First-principles data

HSE06 run on MgCdSi2P4 [I-4], In on Cd's site finished: donor level (0/+) above E_v = 2.07 eV, donor level (0/+) below E_c = 0.04 eV